Simulation summary

At the r2SCAN level, Ru4Al3In9 (P1) shows a formation energy per atom of -0.3 eV per atom.
At the HSE06 level, CaRuAl2 (P4/mmm) shows a formation energy per atom of -0.5 eV per atom.
At the PBEsol level, NiRh4In3 (No. 229) shows a formation energy per atom of -0.3 eV per atom.
At the HSEsol level, NbGe38Sb7I8 (No. 146) shows a formation energy per atom of 0.0 eV per atom.
At the MACE-MPA-0 (machine-learned potential) level, LaAl4ScO9 (Cm) shows a formation energy per atom of -3.2 eV per atom.
According to LDA, CaBi2NbO6 (R3) has a formation energy per atom of -2.3 eV per atom.
According to PBEsol, TiTa2Se4 (No. 12) has a formation energy per atom of -0.9 eV per atom.
According to r2SCAN, RbNa8Ga3P6 (Pnma) has a formation energy per atom of -0.6 eV per atom.